First-principles data

According to DFT (r2SCAN), the (01-15) surface of Ra3Lu4O9 (R-3m) has a surface energy σ of 1.17 J/m2.
According to DFT (r2SCAN), intermetallic PtAg₈(110) (I4/mmm, No. 139) has a surface energy σ of 1.03 J/m2.